formula & space group & case & method & result \\
\hline
Mo$_5$B$_3$ & I4/mcm, No. 140 & - & r2SCAN with the coupling to phonons & γ (r2SCAN, with SOC correction if any) 15.04 mJ/(mol K²) \\
Ru$_2$B$_3$ & P6$_3$/mmc, No. 194 & spin-orbit: if heavy & r2SCAN with the coupling to phonons & γ (r2SCAN, with SOC correction if any) 2.45 mJ/(mol K²) \\
SrSn3 & R-3m & - & Eliashberg theory (on r2SCAN's linear response, with PBEsol's spin-orbit correction) & γ (r2SCAN, with SOC correction if any) 6.69 mJ/(mol K²); T$_c$ (anisotropic Eliashberg, r2SCAN, any SOC correction included) 2.5 K; λ 0.74; superconducting transition temperature from isotropic Eliashberg theory 2.5 K; superconducting gap variation across the Fermi surface (r2SCAN, SOC-corrected where applicable) 23 %; r2SCAN London penetration depth λ$_L$ in the clean limit, including any SOC correction 83 nm \\
Ti$_5$NbC$_5$ & C2/m, No. 12 & - & r2SCAN with the coupling to phonons & γ (r2SCAN, with SOC correction if any) 11.08 mJ/(mol K²) \\